Simulation summary

[r²SCAN with HSE06 band edges] NiSi₂ contact on InAlP₂(110) (remark: this method failed a lab check: a barrier's change between two contacts on one III–V crystal; this method failed a lab check: a barrier's change between two nitrides or other such compounds on Si or Ge): Ec − EF at the interface = 1.08 eV, EF − Ev at the interface = 1.15 eV
[r²SCAN with HSE06 band edges] FeB₄ contact on O-terminated diamond(001) (remark: this method failed its lab check): Ec − EF at the interface = 2.87 eV, EF − Ev at the interface = 2.43 eV
[r²SCAN with HSE06 band edges] RhBi contact on AlGaN₂(000-1) (remark: this method failed its lab check): Ec − EF at the interface = 3.00 eV, EF − Ev at the interface = 1.18 eV
[r²SCAN+rVV10 with HSE06 band edges] P6/mmm ZrB2(11-20) on P42/nmc ZrO2(001) (remark: this method failed a lab check: a barrier's change between two metals on one substrate): Ec − EF at the interface = 1.68 eV, EF − Ev at the interface = 4.02 eV